Computed values

tetragonal CoFe₃Li₄As₄ (space group P4̄2m) by DFT-r2SCAN -> total spin moment 1.00 μB per formula unit
tetragonal SnCF₈ (space group P4̄2₁m) by r2SCAN+rVV10 -> magnetic moment per formula unit 0.00 μB
Li2HgCdO2BrCl (space group Pmma) by DFT-PBE -> total spin moment per formula unit 0.00 μB
Sr2ZrRuO6 (space group C2/m) by DFT-PBEsol (remark: another spin order may be lower) -> total spin moment 2.0 μB/formula unit
epsilon-iron(III) oxide-hydroxide by r2SCAN+U -> total magnetic moment per formula unit 0.00 μB
monoclinic Mo₂Y₅O₁₂ (space group C2/m) by rMS-RPBEl -> net moment 1.00 μB/formula unit
cubic NiFe₂ (space group Fd3̄m) by DFT-PBEsol (remark: another spin order may be lower) -> magnetic moment 4.63 μB/formula unit
tetragonal GaNi₆Se₂ (space group I4mm) by DFT-r2SCAN (remark: the magnetic order is undecided) -> total spin moment 0.24 μB/formula unit
Cu2NiSiS4 (space group I-42m) by rMS-RPBEl (remark: not the ground state) -> total spin moment 1.77 μB per formula unit
monoclinic Pu₂YTl₃Se₆ (space group C2/m) by r2SCAN+rVV10 -> total spin moment 0.00 μB/formula unit
monoclinic PdHf₅Ca (space group C2/m) by DFT-r2SCAN -> magnetic moment per formula unit 0.00 μB
orthorhombic RuCr₃Mo₂Mn₂ (space group Pmmm) by DFT (LDA) (remark: another spin order may be lower) -> total moment μ_tot 2.50 μB per formula unit
tetragonal SnAlAsO₄ (space group P4₂/m) by r2SCAN+rVV10 -> total spin moment 0.00 μB/formula unit
tetragonal CrK₃O₈ (space group I4̄2m) by DFT-PBE -> magnetic moment 0.00 μB/formula unit
monoclinic VTiTe₄ (space group P2/m) by DFT-HSE06 -> total magnetic moment per formula unit 1.56 μB
orthorhombic PtK₂P₂ (space group Cmcm) by DFT-r2SCAN -> magnetic moment 0.00 μB per formula unit
hexagonal Ta₇EuO₁₉ (space group P6̄c2) by DFT-r2SCAN (remark: the magnetic order is undecided) -> magnetic moment 6.00 μB per formula unit
tetragonal VCs₃Cl₂F₄ (space group P4/mmm) by r2SCAN+U -> net moment 0.00 μB/formula unit
FeCoSi (space group Pnma) by DFT-PBEsol -> total spin moment 1.79 μB/formula unit
orthorhombic In₅CuSr (space group Cmcm) by DFT-r2SCAN -> net moment per formula unit 0.00 μB
monoclinic LiBiO₄H₂ (space group Pm) by r2SCAN+rVV10 -> magnetic moment 0.00 μB/formula unit
CsNiF3 (space group Pm-3m) by PBEsol+U (remark: not the ground state) -> total spin moment 2.05 μB per formula unit
Li2Eu (space group Fd-3m) by DFT-r2SCAN (remark: another spin order may be lower) -> magnetic moment 8.00 μB/formula unit
trigonal Be₂MgN₂ (space group P3̄m1) by DFT-r2SCAN -> net moment per formula unit 0.00 μB